r²SCAN+U predicts that CeAsO3 (P21/m) has a m_h* along a of 35 mₑ.